[r²SCAN+rVV10] hexagonal Ba1 Sb1 (P-62m): magnetization M = 0.0 μ_B/atom
[r²SCAN] monoclinic Ca2 Mg1 O7 Si2 (C2/c): computed Eg^dir = 5.42 eV
[PBEsol] tetragonal Ag1 Mo1 (P4/nmm), in the unit cell of WMo: D(E) averaged from about 0.2 eV below to about 0.2 eV above EF = 0.763 states/eV per atom, average band velocity magnitude at EF = 3.950 10⁵ m/s
[PET-OMat-S (machine-learned potential)] rhombohedral Hf1 N2 V1 (R3m): elastic stiffness constant C44 = 57.53 GPa, νH = 0.315, speed of sound (longitudinal, polycrystalline) = 5.754 km s⁻¹, aggregate shear-wave velocity VS = 2.988 km s⁻¹, Debye temperature derived from elastic moduli = 424.7 K
[derived from G₀W₀@r²SCAN] MgGeAs2 (I-42d), start: r²SCAN: computed absolute offset of the G₀W₀ energy gap Eg from 1.7 eV = 0.01 eV
[HSE06] Cd2AlSbSe2 (Imm2): computed band-gap energy = 1.4 eV
[r²SCAN] AlB2-type ScB2 (P6/mmm), at 10 GPa: D(E) averaged from about 0.2 eV below to about 0.2 eV above EF = 0.272 states/eV per atom, average band velocity magnitude at EF = 6.453 10⁵ m/s
[PBEsol] monoclinic Nb1 O6 Sr2 Zr1 (P21/c): magnetization M = 0.0 μ_B/atom
[r²SCAN] monoclinic Ag1 Mg1 O8 S2 (C2/m): crystallographic density Dx = 3.66 g/cm^3, energy relative to competing phases = 11 meV atom⁻¹, atomisation energy per atom = 4.34 eV/atom
[r²SCAN] rhombohedral Al17 Mo4 S32 (R3m) (remark: the magnetic order is undecided): largest atomic magnetic moment = 0.26 Bohr magnetons, net magnetization = 0.01 T
[GW (G₀W₀@PBE)] zinc-blende InP (F-43m), -1% biaxial strain in the (001) plane: computed minimum direct energy gap = 1.191 eV; vs lab value: unstrained InP (F-43m): band gap = 1.35 eV (300 K)
[r²SCAN] orthorhombic Mg1 Mn1 Se2 (Pnnm): cell volume per atom = 20 Å³ per atom